{"compound": "InGa3O6", "space_group": "Cm", "method": "r2SCAN", "frequency of the most intense IR-active phonon [cm⁻¹]": 525, "integrated IR intensity (strongest peak) [km/mol]": 849, "total infrared absorption intensity [km/mol]": 6311, "maximum polar LO phonon wavenumber [cm⁻¹]": 811}
{"compound": "Ta2GaB", "space_group": "P63/mmc, hexagonal", "method": "r2SCAN", "number of electrons in occupied 2p states per B atom": 2.5, "band center ε_2p − EF of occupied B states [eV]": -3.36}
{"compound": "Ce3CuSnS7", "space_group": "P63, hexagonal", "method": "r2SCAN", "E above hull [meV per atom]": 0.0, "crystal binding energy relative to isolated atoms [eV/atom]": 5.03, "ρ_calc [g/cc]": 4.95, "SOC-corrected formation energy [eV/atom]": -1.715, "measured": "density 5.059 g/cm³ (hexagonal, calculated from X-ray cell)"}
{"compound": "InSb(110)/InP(110) heterojunction", "method": "r²SCAN+rVV10 with HSE06 band edges", "valence band offset Ev(InSb) − Ev(InP) [eV]": 0.528}
{"compound": "Ba3InSn8", "space_group": "P3m1", "method": "r2SCAN", "mean net atomic charge of Ba from Bader analysis [e]": 1.19, "mean net atomic charge of In from Bader analysis [e]": 0.03, "mean net atomic charge of Sn from Bader analysis [e]": -0.45}
{"compound": "Ti4Co7Ge6", "space_group": "Im-3m, cubic", "system": "W-for-Ti substitution, 1/8 substitution", "method": "PBEsol", "substitution energy [eV]": 2.46}
{"compound": "C3H12N12O2", "space_group": "P-1, triclinic", "method": "r2SCAN", "electronic band gap at the r2SCAN level without SOC [eV]": 3.51}
{"compound": "Sc3Hf2NbN6", "space_group": "C2/m", "method": "HSE06", "theoretical bandgap [eV]": 0.00}